Computed values

DFT-PBEsol gives Pd8VNb (Cmmm) an average volume per atom of 14.6 Å³/atom.